First-principles data

Task: estimate the PBEsol result for cubic Si₃N₄.
Answer: cell volume V 468.4 Å³ and number of atoms in the cell 56

Task: estimate the r²SCAN result for C49 HfSi₂ in Cmcm.
Answer: cell volume V (12 atoms) 194.2 Å³ and volume per atom 16.19 Å³

Task: estimate the PET-MAD-S 1.6 (machine-learned potential) result for antiperovskite Sc₃AlC.
Answer: cell volume V (5 atoms) 91.09 Å³

Task: estimate the r²SCAN result for TaAs₂ in P1̄.
Answer: cell volume V (6 atoms) 108.3 Å³

Task: estimate the PBEsol+SOC result for LaAgZn₂ in Fm3̄m.
Answer: cell volume V 317.9 Å³ and number of atoms in the cell 16

Q: What does PBE+D3(BJ) give for CdMgSSe in P3m1?
A: The cell volume V is 202.1 Å³, the number of formula units Z is 2 and the volume per atom is 25.26 Å³.

Task: estimate the r²SCAN result for KNa₄Cl₅ in R3̄m.
Answer: cell volume V (hexagonal axes, 30 atoms) 710.8 Å³

Q: What does PET-OMAD-S (machine-learned potential) give for CsCa₄As₃ in P4/mmm?
A: The cell volume V is 276.1 Å³ and the number of formula units Z is 1.

Q: What does PBEsol give for Ba2LaRuO6 in P-1 (remark: not the ground state)?
A: The cell volume V (10 atoms) is 153.2 Å³.

Task: estimate the LDA result for MnTe in F4̄3m.
Answer: cell volume V 224.0 Å³ and number of atoms in the cell 8

Q: What does r²SCAN give for lacunar spinel GaNb₄S₈?
A: The cell volume V (Z = 4) is 1010 Å³ and the volume per atom is 19.42 Å³.

Q: What does HSEsol give for c-HfO₂?
A: The cell volume V (12 atoms) is 126.6 Å³.

Q: What does LDA give for InSb-I?
A: The cell volume V (8 atoms) is 269.5 Å³.

Task: estimate the PBEsol result for SmOF in R-3m.
Answer: cell volume V (hexagonal axes) 250.0 Å³ and number of atoms in the cell 18

Task: estimate the HSEsol result for CaYAu₂Zn₂ in C2/m.
Answer: cell volume V (12 atoms) 254.0 Å³ and volume per atom 21.17 Å³

Task: estimate the PBEsol result for Sr₂Zn₃ in Cmcm.
Answer: cell volume V (Z = 4) 531.4 Å³